DFT results

Na2TlAgCl6 [R3]
functional: r2SCAN+rVV10 shifted to the HSE06 gap
refractive index perpendicular to the c axis at 589 nm: 2.21
refractive index nc at 589 nm: 2.30

Na2Cu3Ge4O12 [P-1], 600 K
functional: r2SCAN meta-GGA
cubic anharmonic force as a percentage of the harmonic force at classical thermal displacements: 23
percentage contribution of four-phonon processes to the scattering of heat-carrying phonons: 30
coherence contribution to lattice thermal conductivity in percent: 42

ZrI2 [P-3m1]
functional: HSE06+D3(BJ)
DOS within ~0.2 eV of EF: 0.382 states/eV per atom
average Fermi velocity: 5.319 10⁵ m/s

ordered Rb0.5K0.5O2 [C2/m]
functional: HSE06 hybrid DFT
max abs(m) in O atomic spheres: 0.32 Bohr magnetons